Li11Sn4 (#221) by DFT-r2SCAN → density 3.24 g/cm³, cohesive energy Ec 2.38 eV atom⁻¹, electronic DOS g(EF) 0.41 per eV per atom
C2STeTl4 (#160) by r²SCAN+D3(BJ)+SOC (remark: doubtful: it includes the strain energy of another functional's geometry) → formation energy 0.78 eV atom⁻¹
Au2Cd3H3Ho3Rh (#189) by DFT-r2SCAN (remark: 4f levels left out) → calculated energy band gap 0.00 eV
rhombohedral cadmium metastannate by PET-OMAD-S (machine-learned potential) → bulk elastic modulus 139 GPa; vs experiment: CdSnO3 (phase not stated): bulk modulus = 185 GPa
Si3C2 (Cm) by GFN1-xTB (tight binding) → density of states N(E) averaged over approximately EF ± 0.4 eV 0.197 states/eV per atom
BInSb2 (#115) by DFT-PBEsol → shear modulus (VRH average) 26.63 GPa, polycrystalline Young's modulus (Hill) 69.95 GPa, single-crystal elastic constant C11 90.85 GPa, single-crystal elastic constant C12 42.86 GPa, single-crystal elastic constant C13 47.58 GPa, single-crystal elastic constant C33 107.0 GPa
rock-salt ScP (Fm-3m), at 4 GPa by DFT-PBEsol → electron-phonon coupling constant λ 0.115, electron mean free path at 300 K 32.81 nm
aluminum nitride (AlN) (#39) by DFT-r2SCAN → density 3.08 g/cm³, formation energy with respect to competing phases 150 meV/atom, cohesive energy Ec 5.67 eV atom⁻¹; vs experiment: AlN (P63mc): density = 3.3 g/cm³ (ceramic, AlN > 97%), cohesive energy = 5.76 eV per atom (heats of formation)